Computed values

[PET-OMAD-S (machine-learned potential)] Pb4SSeTe2 (Imm2): formation energy = -0.42 eV per atom
[r2SCAN+rVV10] K₂Sc₂ZrTe₆ (C2/m, monoclinic): mean Bader basin volume (K) = 22.8 Å³, mean Bader basin volume (Sc) = 11.8 Å³, mean Bader basin volume (Zr) = 15.1 Å³, mean Bader basin volume (Te) = 47.2 Å³